monoclinic Li2In2SiS6 in Cc, mobile electrons; HSE06 + spin-orbit coupling; Seebeck coefficient (1e+18 cm⁻³ doping, 900 K): -524 μV/K; Seebeck coefficient (1e+19 cm⁻³ doping, 900 K): -328 μV/K; Seebeck coefficient (1e+20 cm⁻³ doping, 900 K): -149 μV/K
trigonal ordered Ba1.5Ca0.5SnO3 in P-3m1, valence-band holes; HSE06 + spin-orbit coupling; Seebeck coefficient (1e+18 cm⁻³ doping, 900 K): 616 μV/K; Seebeck coefficient (1e+19 cm⁻³ doping, 900 K): 419 μV/K; Seebeck coefficient (1e+20 cm⁻³ doping, 900 K): 228 μV/K; Seebeck coefficient (1e+21 cm⁻³ doping, 900 K): 80 μV/K
rhombohedral caesium hexafluorobromate in R-3, valence-band holes; r²SCAN + spin-orbit coupling (remark: The holes are so heavy that they may hop rather than move in bands, which the calculation assumes); Seebeck coefficient (1e+18 cm⁻³ doping, 900 K): 838 μV/K; Seebeck coefficient (1e+19 cm⁻³ doping, 900 K): 639 μV/K; Seebeck coefficient (1e+20 cm⁻³ doping, 900 K): 440 μV/K; Seebeck coefficient (1e+21 cm⁻³ doping, 900 K): 238 μV/K
monoclinic ordered Sr0.75Ca0.25TiO3 in C2, valence-band holes; r²SCAN + spin-orbit coupling; Seebeck coefficient (1e+18 cm⁻³ doping, 900 K): 845 μV/K; Seebeck coefficient (1e+19 cm⁻³ doping, 900 K): 646 μV/K; Seebeck coefficient (1e+20 cm⁻³ doping, 900 K): 448 μV/K; Seebeck coefficient (1e+21 cm⁻³ doping, 900 K): 251 μV/K
romarchite (stannous oxide), mobile electrons; HSE06 + spin-orbit coupling; Seebeck coefficient (1e+18 cm⁻³ doping, 900 K): -143 μV/K; Seebeck coefficient (1e+19 cm⁻³ doping, 900 K): -177 μV/K; Seebeck coefficient (1e+20 cm⁻³ doping, 900 K): -154 μV/K
arcanite (potassium sulphate), mobile electrons; r²SCAN + spin-orbit coupling; Seebeck coefficient (1e+18 cm⁻³ doping, 900 K): -552 μV/K; Seebeck coefficient (1e+19 cm⁻³ doping, 900 K): -355 μV/K; Seebeck coefficient (1e+20 cm⁻³ doping, 900 K): -171 μV/K
hexagonal Sr3Ca3As4P2 in P-62m, mobile electrons; HSE06 + spin-orbit coupling; Seebeck coefficient (1e+18 cm⁻³ doping, 900 K): -387 μV/K; Seebeck coefficient (1e+19 cm⁻³ doping, 900 K): -397 μV/K; Seebeck coefficient (1e+20 cm⁻³ doping, 900 K): -220 μV/K; Seebeck coefficient (1e+21 cm⁻³ doping, 900 K): -98 μV/K
cubic Zn4P6N12S in I-43m, valence-band holes; r²SCAN + spin-orbit coupling; Seebeck coefficient (1e+18 cm⁻³ doping, 900 K): 840 μV/K; Seebeck coefficient (1e+19 cm⁻³ doping, 900 K): 642 μV/K; Seebeck coefficient (1e+20 cm⁻³ doping, 900 K): 443 μV/K; Seebeck coefficient (1e+21 cm⁻³ doping, 900 K): 245 μV/K
trigonal ordered Mg0.5Zn0.5O in P3m1, valence-band holes; r²SCAN + spin-orbit coupling; Seebeck coefficient (1e+18 cm⁻³ doping, 900 K): 805 μV/K; Seebeck coefficient (1e+19 cm⁻³ doping, 900 K): 607 μV/K; Seebeck coefficient (1e+20 cm⁻³ doping, 900 K): 409 μV/K; Seebeck coefficient (1e+21 cm⁻³ doping, 900 K): 213 μV/K
monoclinic Bi2ScAlO6 in P21/c, valence-band holes; r²SCAN + spin-orbit coupling; Seebeck coefficient (1e+18 cm⁻³ doping, 900 K): 748 μV/K; Seebeck coefficient (1e+19 cm⁻³ doping, 900 K): 550 μV/K; Seebeck coefficient (1e+20 cm⁻³ doping, 900 K): 352 μV/K; Seebeck coefficient (1e+21 cm⁻³ doping, 900 K): 166 μV/K
rhombohedral ordered In0.2Ga0.8Sb in R3m, valence-band holes; HSE06 + spin-orbit coupling; Seebeck coefficient (1e+18 cm⁻³ doping, 900 K): -130 μV/K; Seebeck coefficient (1e+19 cm⁻³ doping, 900 K): 217 μV/K; Seebeck coefficient (1e+20 cm⁻³ doping, 900 K): 141 μV/K
orthorhombic Ti7Sn3O20 in Cmmm, valence-band holes; HSE06 + spin-orbit coupling; Seebeck coefficient (1e+18 cm⁻³ doping, 900 K): 706 μV/K; Seebeck coefficient (1e+19 cm⁻³ doping, 900 K): 508 μV/K; Seebeck coefficient (1e+20 cm⁻³ doping, 900 K): 313 μV/K; Seebeck coefficient (1e+21 cm⁻³ doping, 900 K): 136 μV/K